DFT results

Sc₆YInO₁₂ (space group R-3) was studied in hybrid DFT (HSE06), where its volume of the unit cell (hexagonal axes, 60 atoms) equals 746.6 Å³.

Within MS2, Sr2MgS2I2 (space group I4/mmm) is found to have a unit-cell volume (14 atoms) of 412.4 Å³ and a volume per atom of 29.46 Å³.

SrCoGa (space group P4/nmm) was studied in DFT (r2SCAN), where its unit cell volume (Z = 2) equals 139.0 Å³.

Within DFT (r2SCAN), Pt₃Ga (space group P4/mbm) is found to have a cell volume of 239.4 Å³, a number of formula units Z of 4 and a volume per atom of 14.96 Å³.